When InBN2 (space group P3m1) is calculated with r2SCAN meta-GGA, the cell volume is 42.23 Å³ and the number of atoms in the cell is 4. When NbP (space group P-6m2) is calculated with PET-MAD-S 1.6 (machine-learned potential), the cell volume is 31.94 Å³, the number of atoms in the cell is 2 and the volume per atom is 15.97 Å³. We ran MACE-MPA-0 (machine-learned potential) on CdZn2O3 (space group P3m1) and found that its cell volume (12 atoms) is 165.9 Å³. When Hf3WC4 (space group Pm-3m) is calculated with PET-OMAD-S (machine-learned potential), the cell volume is 92.83 Å³ and the number of atoms in the cell is 8. We ran r2SCAN+rVV10 on LiIn3 (space group I4/mmm) and found that its cell volume is 180.5 Å³ and its number of formula units Z is 2. When HfTiSe4 (space group P-4m2) is calculated with MACE-MPA-0 (machine-learned potential), the cell volume (6 atoms) is 137.0 Å³ and the volume per atom is 22.84 Å³. When TlCrAsO6 (space group C2) is calculated with r2SCAN meta-GGA, the cell volume (18 atoms) is 200.3 Å³. When high-pressure orthorhombic WO2 is calculated with r2SCAN+U, the cell volume (Z = 12) is 393.1 Å³. We ran DFT (PBEsol) on Pb4Se3Te (space group P2/c) and found that its cell volume is 474.7 Å³ and its number of atoms in the cell is 16. When WMo3Se8 (space group Pmm2) is calculated with PET-MAD-S 1.6+D3(BJ) (machine-learned potential), the cell volume is 248.8 Å³, the number of formula units Z is 1 and the volume per atom is 20.73 Å³. When Pr7O8Te2 (space group I4mm) is calculated with r2SCAN+rVV10, the cell volume (Z = 2) is 741.9 Å³ and the volume per atom is 21.82 Å³. When Cs4Cu2AuAg (space group Pmm2) is calculated with AM05 (remark: doubtful: it relaxed to a cell whose proportions differ from the given one's by over 8%), the cell volume (Z = 1) is 307.8 Å³.